At the r2SCAN level, Ga2 Mg1 Ti2 (space group P4/mbm) shows a bulk modulus of 105 GPa.
At the r2SCAN level, BaSr3Ag4 (space group Im-3m) shows a colour CIELAB (L*) of 68, a colour CIELAB (a*) of 0.00, a colour CIELAB (b*) of -14 and a colour CIELAB (C*) of 14.